Calculated properties

When Ca₄Se₅Zn (space group I4̄m2) is calculated with r2SCAN meta-GGA, the calculated minimum vertical band gap is 2.466 eV.